Calculated properties

With r²SCAN+rVV10, we obtain for Cr2S2IBr in No. 25 (absolute temperature 300 K) a median mean free path of heat-carrying phonons of 30 nm, a median vg (heat carriers) of 2.3 km s⁻¹ and a median phonon scattering time for heat-carrying modes of 15 ps.
With r²SCAN+U, we obtain for Mg14NiCoO16 in No. 47 (absolute temperature 300 K) a median mean free path of heat-carrying phonons of 220 nm, a median vg (heat carriers) of 5.7 km s⁻¹ and a median phonon scattering time for heat-carrying modes of 40 ps.